- InGa5As6 (indium gallium arsenide) (space group Pmm2, #25), fixed InGa5P6 cell: LDA calculated smallest direct gap 0.964 eV
- Mg2Ir3Ga2 intermetallic (space group R-3m, #166): r2SCAN colour CIELAB (L*) 83, colour CIELAB (a*) -1, colour CIELAB (b*) 7, colour CIELAB (C*) 7
- Ta2MoSi2 (space group P4/mbm), (100) surface, 6.5 Å film: HSE03 calculated smallest direct gap 0.383 eV
- D022 vanadium trialuminide, Hf substitutional on Al (Hf_Al) (site 2 of 2), 1/27 substitution: r2SCAN+SOC substitution energy 1.46 eV